Simulation summary

MoFeSi (F-43m) by r2SCAN meta-GGA (remark: without LO-TO splitting) -> highest zone-center phonon frequency 361 cm⁻¹
body-centered cubic W(111) deposited on orthorhombic SnS(100) by r2SCAN+rVV10 -> shortest distance across 2.44 Å, interface dipole 0.37 eV
Ag2SBr2 (C2/m) by r2SCAN+rVV10 -> formation energy -0.29 eV per atom
amorphous In80Si20 oxide by r2SCAN+rVV10 (remark: a learned potential made the glass; this method failed its lab check; its conductivities tend to be low) -> Allen-Feldman thermal conductivity (100 K) 0.402 W/(m K), Allen-Feldman thermal conductivity (150 K) 0.515 W/(m K), Allen-Feldman thermal conductivity (200 K) 0.590 W/(m K), Allen-Feldman thermal conductivity (250 K) 0.641 W/(m K), Allen-Feldman thermal conductivity (400 K) 0.721 W/(m K), Allen-Feldman thermal conductivity (500 K) 0.745 W/(m K)
B1 USb by MS0 -> density of states within about 0.2 eV of the Fermi level 2.910 states/eV per atom, mean Fermi velocity 0.940 10⁵ m/s, spin polarisation near the Fermi level 87.26 %, largest spin moment on one atom 2.429 μB [measured: ordered moment 2.8 μB (NaCl type, for U)]
C12H16FNO4 (P-1) by r2SCAN+rVV10 -> electron mass (along a) 4.5 m_e
Y2CdF8 (C2/m) by r2SCAN + SOC -> valence spin splitting 0.00 meV, valence spin splitting coefficient α 0.00 eV Å, conduction spin splitting 0.00 meV, conduction spin splitting coefficient α 0.00 eV Å
mottramite (PbCuVO4(OH)) by r2SCAN meta-GGA -> shear modulus 33.6 GPa, Young's modulus 88.6 GPa, Poisson ratio 0.32, density 6.22 g/cm³, hydrostatic bulk modulus 78.0 GPa, universal anisotropy index 0.51 [measured: density 5.9 g/cm³ (mottramite)]
LiAl2VN4 (Pmn21) by HSE06 hybrid DFT -> calculated band gap 3.84 eV
Y2Mg (Cmcm) by r2SCAN meta-GGA -> absorption of a small sphere in water (400 to 700 nm) 19 μm²/μm³, absorption of a small sphere in water (700 to 1350 nm) 6.5 μm²/μm³
YbB6 (Pm-3m) by HSE06+D3 -> formation energy -0.47 eV per atom
Na2NiPtO4 (P2/m) by r2SCAN+U -> largest spin moment within a sphere 1.69 μB
LaPdCd2 (1 3 1) surface (Cmcm) by r2SCAN+rVV10 -> work function 3.45 eV
SrMgB2O5 (P2_1/c), Be_B, at (0.18, 0.09, 0.43) on a 4e lattice site by r2SCAN with HSE06 band edges -> emission width at 300 K (electron capture at charge 0) 0.77 eV
Ac2FePuO8 (P-1) by HSE06 hybrid DFT -> sizes of the largest moments within atomic spheres (Fe) 2.55 μB, sizes of the largest moments within atomic spheres (Pu) 1.13 μB
Cu2MnTi3Se8 (R-3m) by r2SCAN + SOC -> magnetic anisotropy energy -0.28 meV per magnetic atom, spin magnetisation 0.20 T
KBe2PH2 (Cmcm) by r2SCAN meta-GGA -> energy above hull 0.0 meV/atom, cohesive energy 3.18 eV/atom, density 1.66 g/cm³
CsRbSn2O3 (R-3m), under +3.6% shear between [1-100] and [0001] by MS2 -> mean electron effective mass 0.32 electron masses
Cr3IrN (Pm-3m), 1s core orbital of nitrogen, reference: TiN, in space group 225 by r2SCAN meta-GGA -> binding energy from the Fermi level 397.18 eV, binding energy shift 0.01 eV, initial state part of the shift -0.07 eV, screening part of the shift 0.08 eV
Bi2MgTiO6 (P1) by r2SCAN meta-GGA -> elastic constant (C44) 39.4 GPa, elastic constant (C55) 38.4 GPa, elastic constant (C66) 39.8 GPa, elastic constant (C14) -0.9 GPa, elastic constant (C15) 15.9 GPa, elastic constant (C16) -4.0 GPa
Gd3NbO7 (Pnma) by r2SCAN meta-GGA -> formation energy -3.56 eV per atom
ordered Al0.25In0.75As0.25Sb0.75 (Cm) by r2SCAN meta-GGA -> formation energy -0.29 eV per atom
ordered Hg0.75Zn0.25S0.75Se0.25 (P3m1) by Stillinger-Weber (force field) -> shear modulus (Hill average) 24.71 GPa, Young's modulus (Hill average) 66.63 GPa, elastic constant C11 108.2 GPa, elastic constant C12 56.83 GPa, elastic constant C13 53.49 GPa, elastic constant C33 114.4 GPa
Cu2GeS3 (Imm2), (101) surface by r2SCAN meta-GGA -> surface energy 0.37 J/m²